Computed values

GGA-PBEsol run on indium oxyfluoride (InOF) in R-3m, no. 166 finished: volume of the unit cell (hexagonal axes, Z = 6) = 213.5 Å³
LDA run on Ni2InSb in Pmn21, no. 31 (remark: doubtful: it relaxed to a cell whose proportions differ from the given one's by over 8%) finished: conventional cell volume (Z = 2) = 125.7 Å³
N12 run on Sr3AsCl3 in Pm-3m finished: cell volume V = 219.8 Å³, number of atoms in the cell = 7
r²SCANh run on SmHS in P63/mmc, no. 194 finished: unit cell volume (6 atoms) = 97.08 Å³
WC run on PdNi2 in P-3m1, no. 164 (remark: doubtful: the cell isn't fully relaxed) finished: unit cell volume = 36.36 Å³, number of formula units Z = 1
r²SCAN+U run on CuFeO3 in R-3, no. 148 finished: unit cell volume (hexagonal axes) = 292.8 Å³, number of atoms in the cell = 30
GGA-PBEsol run on MgRh2CoC in P4/mmm finished: unit cell volume (Z = 1) = 60.49 Å³
GGA-PBE run on β-manganese sulfide in F-43m, no. 216 finished: cell volume V (Z = 4) = 164.2 Å³, volume per atom = 20.53 Å³